First-principles data

DFT-r2SCAN gives Ag8GaAl2 (C2/m) a mean Bader basin volume (Ag) of 18.2 Å³, a mean Bader basin volume (Ga) of 15.6 Å³ and a mean Bader basin volume (Al) of 11.4 Å³.
DFT-r2SCAN gives Sc2ZrP (Cmcm) a mean Bader basin volume (Sc) of 13.2 Å³, a mean Bader basin volume (Zr) of 27.9 Å³ and a mean Bader basin volume (P) of 25.9 Å³.
DFT-r2SCAN predicts that Y₂AuSi (P2₁/m) has a mean Bader basin volume (Y) of 16.4 Å³, a mean Bader basin volume (Au) of 31.6 Å³ and a mean Bader basin volume (Si) of 29.2 Å³.
r²SCAN+rVV10 predicts that Ca₃BiP (C2/c) has a mean Bader basin volume (Ca) of 16.3 Å³, a mean Bader basin volume (Bi) of 65.9 Å³ and a mean Bader basin volume (P) of 41.5 Å³.
DFT-r2SCAN predicts that Mg4NiPtIn2 (P-6m2) has a mean Bader basin volume (Mg) of 7.1 Å³, a mean Bader basin volume (Ni) of 31.1 Å³, a mean Bader basin volume (Pt) of 39.0 Å³ and a mean Bader basin volume (In) of 26.9 Å³.
r²SCAN+U gives BaTbMn₂O₆ (P2₁/c) a mean Bader basin volume (Ba) of 20.1 Å³, a mean Bader basin volume (Tb) of 13.5 Å³, a mean Bader basin volume (Mn) of 7.1 Å³ and a mean Bader basin volume (O) of 11.4 Å³.
r²SCAN+rVV10 gives La₆Sb₃AsS₂ (C2/m) a mean Bader basin volume (La) of 23.7 Å³, a mean Bader basin volume (Sb) of 42.2 Å³, a mean Bader basin volume (As) of 35.7 Å³ and a mean Bader basin volume (S) of 31.2 Å³.
DFT-r2SCAN gives BaAg₂Au (R3m) a mean Bader basin volume (Ba) of 29.0 Å³, a mean Bader basin volume (Ag) of 24.6 Å³ and a mean Bader basin volume (Au) of 29.3 Å³.
DFT-r2SCAN gives Ca6ZnGa5 (Cmmm) a mean Bader basin volume (Ca) of 14.9 Å³, a mean Bader basin volume (Zn) of 30.8 Å³ and a mean Bader basin volume (Ga) of 34.2 Å³.
DFT-r2SCAN predicts that Ba2V4Te3O18 (C2/c) has a mean Bader basin volume (Ba) of 24.1 Å³, a mean Bader basin volume (V) of 7.4 Å³, a mean Bader basin volume (Te) of 17.3 Å³ and a mean Bader basin volume (O) of 15.6 Å³.
DFT-r2SCAN gives SrVAsO6 (P-31c) a mean Bader basin volume (Sr) of 17.4 Å³, a mean Bader basin volume (V) of 6.2 Å³, a mean Bader basin volume (As) of 5.9 Å³ and a mean Bader basin volume (O) of 14.1 Å³.
DFT-r2SCAN gives Mn₄FeRh₅ (P4/mmm) a mean Bader basin volume (Mn) of 10.4 Å³, a mean Bader basin volume (Fe) of 10.2 Å³ and a mean Bader basin volume (Rh) of 17.2 Å³.
DFT-r2SCAN gives Ca3AlN3 (Cmcm) a mean Bader basin volume (Ca) of 13.2 Å³, a mean Bader basin volume (Al) of 7.0 Å³ and a mean Bader basin volume (N) of 21.1 Å³.
DFT-r2SCAN gives Li₄AlNbO₆ (C2) a mean Bader basin volume (Li) of 2.9 Å³, a mean Bader basin volume (Al) of 3.2 Å³, a mean Bader basin volume (Nb) of 8.6 Å³ and a mean Bader basin volume (O) of 13.7 Å³.
DFT-r2SCAN gives Rb₆SnF₁₂ (R3̄) a mean Bader basin volume (Rb) of 26.4 Å³, a mean Bader basin volume (Sn) of 9.4 Å³ and a mean Bader basin volume (F) of 17.8 Å³.
DFT-r2SCAN gives Pd6Zn2As (P42/mnm) a mean Bader basin volume (Pd) of 15.9 Å³, a mean Bader basin volume (Zn) of 11.1 Å³ and a mean Bader basin volume (As) of 13.7 Å³.